{"formula": "MoBiN₃", "sg": "#26", "xc": "LDA", "remark": "doubtful: it includes the strain energy of another functional's geometry", "enthalpy of formation [eV/atom]": -0.1}
{"formula": "V₂Nb₄CN", "sg": "#164", "xc": "GGA-PBEsol", "enthalpy of formation [eV/atom]": -0.3}